Simulation summary

compound	space group	case	functional	remark	result	experiment
InAl7As5Sb3	R3m	-	PBEsol	-	lowest optical phonon at the zone centre (negative if imaginary) 27.29 cm⁻¹	-
C12H20N2O	P21	-	r2SCAN+rVV10	-	field gradient Vzz (O) 15.5 ×10²¹ V/m²; field gradient's asymmetry (O) 0.99; quadrupole coupling size (O) 9.61 MHz; highest NQR line (O) 2.55 MHz	-
Mn2O3	Pbca	-	r2SCAN+D4	-	formation energy -2.14 eV/atom	formation enthalpy -958 kJ/mol (orthorhombic)
Bi2O2S	Pnnm	-	BEEF-vdW	-	volume 18.6 Å³/atom	-
Sc5Ag4Au	P4/mmm	-	r2SCAN	-	states at Fermi level with spin-orbit coupling 0.69 per eV per atom	-
BaCu3O4	Cmmm	-	r2SCAN	-	gap slope with pressure 1.2 meV/GPa; calculated gap slope with log volume -0.08 eV; calculated least direct gap slope with log volume 0.06 eV; log moment slope with log volume 0.11; hydrostatic bulk modulus 63.9 GPa	-
CuGaBr4	C2	-	PBEsol	-	static dielectric constant 5.7	-
BaSb2O6	P-31m	K_Ba, in the growth that favours it most	r2SCAN with HSE06 band edges	further charges may be stable	formation energy with Fermi level at valence band top (charge 0) 1.76 eV; formation energy with Fermi level at valence band top (charge -1) 3.03 eV	-